Calculated properties

With r²SCAN+rVV10, we obtain for PuSb2 in Cmce a mean Bader basin volume (Pu) of 22.5 Å³ and a mean Bader basin volume (Sb) of 30.4 Å³.
Calculations on Zn4CdSc5 in No. 123 with r²SCAN yield a mean Bader basin volume (Sc) of 12.5 Å³, a mean Bader basin volume (Cd) of 29.3 Å³ and a mean Bader basin volume (Zn) of 24.9 Å³.
Calculations on RhSr4 in No. 65 with r²SCAN+rVV10 yield a mean Bader basin volume (Sr) of 40.9 Å³ and a mean Bader basin volume (Rh) of 56.3 Å³.
Calculations on GaAgCa in No. 44 with r²SCAN yield a mean Bader basin volume (Ca) of 14.6 Å³, a mean Bader basin volume (Ag) of 26.8 Å³ and a mean Bader basin volume (Ga) of 24.1 Å³.
With r²SCAN, we obtain for Au2AgSc3 in No. 123 a mean Bader basin volume (Sc) of 11.3 Å³, a mean Bader basin volume (Ag) of 26.8 Å³ and a mean Bader basin volume (Au) of 28.2 Å³.
With r²SCAN, we obtain for Ga2AgPd8 in No. 12 a mean Bader basin volume (Pd) of 15.9 Å³, a mean Bader basin volume (Ag) of 16.4 Å³ and a mean Bader basin volume (Ga) of 11.4 Å³.
Calculations on In2Cu3Pt3 in No. 47 with r²SCAN yield a mean Bader basin volume (Pt) of 18.9 Å³, a mean Bader basin volume (Cu) of 11.9 Å³ and a mean Bader basin volume (In) of 14.1 Å³.
With r²SCAN, we obtain for Y6AsP3S2 in No. 12 a mean Bader basin volume (Y) of 15.2 Å³, a mean Bader basin volume (As) of 32.3 Å³, a mean Bader basin volume (P) of 30.4 Å³ and a mean Bader basin volume (S) of 28.6 Å³.